When Be2Si2As3P [C2] is calculated with r²SCAN+rVV10, the largest acousto-optic figure of merit for longitudinal sound is 6.99 10⁻¹⁵ s³/kg, the largest Brillouin figure n⁷p²/ρv is 120 10⁻⁹ m² s/kg, the change of the mean refractive index with pressure is -2.14 10⁻³ per GPa and the largest stress-optic coefficient is 16.4 per TPa.